Task: estimate the AMSET without the carriers' screening of phonons (r2SCAN's bands fitted to HSE06's, with spin-orbit coupling) result for MgAs2Te2Se2 (R-3m).
Answer: n-type carrier mobility at 300 K computed with AMSET 260 cm2/V·s, AMSET power factor at 300 K and optimal electron doping 3.4 μW/(cm K²), thermoelectric power from AMSET for 10¹⁹ electrons/cm³ at 300 K -107 uV/K, zT_max (n-type, 300 K, assumed κ_lat) 0.10, AMSET electron mobility along the second-best axis at 300 K 389 cm2/V·s and electron POP scattering rate at 300 K (undoped crystal) 29.3 per ps